First-principles data

r2SCAN+U run on CoCuO6Te in Pc finished: ΔE_hull = 52 meV atom⁻¹, ρ_calc = 6.39 g/cm^3, energy of formation including the spin-orbit interaction = -0.973 eV/atom